Simulation summary

Within r2SCAN, Zr3Ni3N (space group No. 227) is found to have a volume of the unit cell of 1585 Å³, a number of formula units Z of 16 and a volume per atom of 14.15 Å³.
Co4Fe5Ge3O16 (space group No. 6) was studied in r2SCAN+U, where its unit-cell volume (Z = 1) equals 295.1 Å³.
Zr6Ni16Al7 (space group Fm-3m) was studied in r2SCAN, where its cell volume (Z = 4) equals 1565 Å³.
marcasite-type RuSb2 (space group No. 58) was studied in PET-OMAD-S (machine-learned potential), where its unit cell volume equals 126.0 Å³ and its number of formula units Z equals 2.
Within r2SCAN, Cs4Sc3O6 (space group No. 162) is found to have a unit cell volume of 322.3 Å³ and a number of atoms in the cell of 13.
PdSn (space group Pnma) was studied in PBEsol, where its unit-cell volume (Z = 4) equals 151.6 Å³.
Within PBEsol, rocksalt InSe (space group No. 225) is found to have a conventional cell volume (8 atoms) of 196.7 Å³.
Within PBEsol, RbTe2Se6 (space group No. 166) is found to have a unit cell volume (hexagonal axes, 54 atoms) of 1825 Å³.
orthorhombic ZnSb was studied in r2SCAN+rVV10, where its unit-cell volume equals 384.6 Å³, its number of atoms in the cell equals 16 and its volume per atom equals 24.04 Å³.
SnSiGe2 (space group No. 115) was studied in PBE, where its unit cell volume (4 atoms) equals 102.6 Å³.
Within MACE-MPA-0 (machine-learned potential), SiAs2O7 (space group No. 14) is found to have a unit cell volume (20 atoms) of 225.1 Å³.
Within rev-vdW-DF2, Nb2CSe2 (space group No. 166) is found to have a unit cell volume (hexagonal axes) of 260.9 Å³, a number of formula units Z of 3 and a volume per atom of 17.39 Å³.
MoReSe4 (space group No. 187) was studied in PBE+D3(BJ), where its cell volume V (6 atoms) equals 116.5 Å³.
Within r2SCAN, CdGaPS (space group R3m) is found to have a cell volume (hexagonal axes, 12 atoms) of 270.1 Å³ and a volume per atom of 22.51 Å³.
Y11W12SbO48 (space group Cm) was studied in HSE06, where its unit cell volume equals 1871 Å³ and its number of formula units Z equals 2.
HfNi5 (space group No. 65) was studied in SevenNet-0 (machine-learned potential), where its conventional cell volume equals 145.2 Å³ and its number of atoms in the cell equals 12.